First-principles data

Q: What does DFT-r2SCAN give for LiCo6SbN2 (Fm-3m)?
A: The magnetic moment is 7.75 μB per formula unit.